Computed values

Crystal	Symmetry	Functional	Total magnetic moment per atom [μ_B/atom]
strontium gadolinium oxide SrGd$_{2}$O$_{4}$	#62	r²SCAN	0.0
calcium lanthanum nitride CaLaN$_{4}$	#5	r²SCAN	0.0